Computed values

GGA-PBEsol run on Co2Mg9Ca in P6/mmm, #191 finished: cell volume (Z = 1) = 264.3 Å³
GGA-PBE run on CSi4 in C2/m, #12 finished: unit cell volume (20 atoms) = 289.3 Å³